* Rb2Cd3Cl8 in C2/m, monoclinic: r²SCAN+rVV10 shortest Cd–Cl bond length 2.60 Å, shortest Rb–Cl bond length 3.18 Å
* LiAu3ZrTe4 in P-43m, cubic: r²SCAN+SOC depth of the split-off band below the valence-band maximum 0.056 eV, energy separation of the spin-split valence bands 43 meV, SOC-induced conduction-band spin splitting 0.00 meV
* amorphous tin germanium gallium oxide (Sn₀.₇₁Ge₀.₁₅Ga₀.₁₄O₁.₉₃): r²SCAN+rVV10 (remark: a learned potential made the glass) density ρ 6.055 g/cc, tensile modulus 115.151 GPa, average coordination number of the cations 5.557, average bond length 2.019 Å, ΔE_form -1.743 eV/atom
* 4H-SnS2 in P63mc, hexagonal, Nb_Sn center: HSE06 charge-state transition level (+1/0) referenced to the VBM 1.11 eV, charge-state transition level (+1/0) under the CBM 1.04 eV
* LaAu4Al in Cmmm, orthorhombic: r2SCAN total DOS at the Fermi energy calculated with SOC 0.43 per eV per atom
* NbGa3 on a F-terminated diamond(100) substrate: r2SCAN interfacial energy γ -2.92 J/m2
* TlTaSe3 in Pnma, orthorhombic: r²SCAN+rVV10 calculated smallest same-k valence-to-conduction gap with SOC 0.39 eV
* AuZr6N4 in Cmcm, orthorhombic: r2SCAN plasma energy 3.00 eV, r.m.s. Fermi speed 3.64 ×10⁵ m/s, ρ0λ product 21.9 ×10⁻¹⁶ Ω m², lowest free-carrier plasma energy 2.44 eV, maximum plasma frequency 3.49 eV, ρλ along the most favorable axis 16.4 ×10⁻¹⁶ Ω m²
* PoSe2 in P-3m1, trigonal, temperature: 600, bands: hse06, carriers: electrons, doping: 19: strained cells' stresses (r²SCAN+rVV10) P-wave modulus M as provided to AMSET 53 GPa
* IF3 in Cmc21: HLE17 (remark: doubtful: the cell's symmetry or starting geometry may have kept it from a lower structure) calculated band-gap energy 2.19 eV
* VHf2TaSi4 in Pmmm, orthorhombic, at 12 GPa: revTPSS calculated band-gap energy 0.00 eV
* Hf2TiSiO8 in I-4m2, tetragonal, at 9 GPa: PBEsol (remark: without LO-TO splitting) maximum zone-center phonon frequency (no LO-TO splitting) 1004 cm⁻¹
* Ca2Ge7O16 in P-4b2, tetragonal, migration of the Ca vacancy, ion charge: 2, path: the easiest: HSE06 on a learned potential's paths migration energy ΔEm 1.33 eV
* PbTi3O7 in P21/m, Pb on Ti's site, site 2e at 0.55 0.25 0.9: HSE06 charge-state transition level (0/-2) referenced to the VBM 2.35 eV, charge-state transition level (0/-2) under the CBM 0.96 eV
* marcasite FeTe2 in Pnnm, orthorhombic, Ir_Fe center: a hydrogen-like model (on r²SCAN's band mass) (remark: a hydrogen-like estimate) donor energy level below the bottom of the conduction band 0.01 eV, depth of the deepest CTL from the closest band edge 0.01 eV
* Ti4AlBi2 in I4/mcm, (110) surface, ending in half a plane of Bi over 2 Ti: r2SCAN E_vac − EF 4.69 eV
* MnCrAsO6 in P42nm, tetragonal: r²SCAN+U enthalpy of formation -1.83 eV/atom
* SrMnO3 in C2221, orthorhombic: r²SCAN+U manganese electric field gradient (Vzz) -0.75 ×10²¹ V/m², ηQ(Mn) 0.28, magnitude of the Mn quadrupole coupling constant 6.00 MHz, highest ν_NQR(Mn) 1.77 MHz
* Ta2Ni3S8 in Pbam, W on Ta's site: HSE06 (remark: further charges may be stable) charge-state transition level (+1/0) referenced to the VBM 0.82 eV, charge-state transition level (+1/0) under the CBM 0.27 eV
* a-In28.2Mg7.5Al5.8O58.5: r²SCAN+rVV10 (remark: a learned potential made the glass; this method failed its lab check; its conductivities tend to be low) vibrational thermal conductivity at 100 K in the Allen–Feldman model 0.417 W/mK, vibrational thermal conductivity at 150 K in the Allen–Feldman model 0.563 W/mK, vibrational thermal conductivity at 200 K in the Allen–Feldman model 0.667 W/mK, vibrational thermal conductivity at 250 K in the Allen–Feldman model 0.738 W/mK, vibrational thermal conductivity at 400 K in the Allen–Feldman model 0.847 W/mK, vibrational thermal conductivity at 500 K in the Allen–Feldman model 0.879 W/mK
* RbLiCoCl4 in P21/m, monoclinic: r²SCAN+U+rVV10 occupation n_4p per Rb atom 6.0, Rb 4p-band center vs. VBM (occupied states) -9.11 eV, occupation n_3d per Co atom 7.2, Co 3d-band center vs. VBM (occupied states) -2.87 eV, occupation n_3p per Cl atom 5.7, Cl 3p-band center vs. VBM (occupied states) -1.80 eV
* PtCu3 in Pm-3m: r2SCAN density of electronic states g(E) within roughly 0.4 eV on either side of the Fermi level 0.436 states/eV per atom, highest Γ-point phonon frequency of the simulation cell 248.6 cm⁻¹
* Sc5Ag4Sn in P4/mmm, tetragonal: PBEsol bulk modulus 88 GPa
* AgCrO4 in P21/c, monoclinic: r2SCAN average volume per atom 14.0 A^3/atom